Computed values

With r²SCAN, we obtain for Cu5Si in P-62m a resistivity times mean free path along worst axis of 9.07 ×10⁻¹⁶ Ω m². With r²SCAN, we obtain for Sc₄Au₅Zn in P4/mmm a resistivity times mean free path along worst axis of 22.9 ×10⁻¹⁶ Ω m². Calculations on Ba₂IrN in I4̄2d with r²SCAN+rVV10 yield a resistivity times mean free path along worst axis of 54.8 ×10⁻¹⁶ Ω m². With r²SCAN, we obtain for Ca₃Pd₃Pt in Cmcm a resistivity times mean free path along worst axis of 33.6 ×10⁻¹⁶ Ω m². Calculations on Sc₂Mg₃Au₂Zn in P4̄m2 with r²SCAN yield a resistivity times mean free path along worst axis of 19.4 ×10⁻¹⁶ Ω m². With r²SCAN+rVV10, we obtain for Sr₈P₂N₃ in C2/m a resistivity times mean free path along worst axis of 421 ×10⁻¹⁶ Ω m² and a spin polarisation of current of -42 %. Calculations on Hf₂NbMn in P4/mmm with r²SCAN yield a resistivity times mean free path along worst axis of 26.9 ×10⁻¹⁶ Ω m². With r²SCAN, we obtain for MgRhSn₃ in C2/m a resistivity times mean free path along worst axis of 33.3 ×10⁻¹⁶ Ω m². Calculations on FeIr₅ in P2/m with r²SCAN yield a resistivity times mean free path along worst axis of 13.0 ×10⁻¹⁶ Ω m². With r²SCAN, we obtain for Y3Ge2 in P4/mbm a resistivity times mean free path along worst axis of 46.6 ×10⁻¹⁶ Ω m² and a spin polarisation of current of 33 %. Calculations on Mn₂RuSi in Pmm2 with r²SCAN yield a resistivity times mean free path along worst axis of 56.5 ×10⁻¹⁶ Ω m². Calculations on Ti₂WAl in P4/mmm with r²SCAN yield a resistivity times mean free path along worst axis of 17.8 ×10⁻¹⁶ Ω m². Calculations on Sc₂BiSe in R3m with r²SCAN yield a resistivity times mean free path along worst axis of 48.0 ×10⁻¹⁶ Ω m². With r²SCAN, we obtain for Ag3IrCl6F2 in C2/m a resistivity times mean free path along worst axis of 124 ×10⁻¹⁶ Ω m² and a spin polarisation of current of -86 %. Calculations on TiCu₄Zn₃ in P4/mmm with r²SCAN yield a resistivity times mean free path along worst axis of 15.1 ×10⁻¹⁶ Ω m². With r²SCAN, we obtain for LaIrCuSi₂ in I4̄m2 a resistivity times mean free path along worst axis of 18.4 ×10⁻¹⁶ Ω m².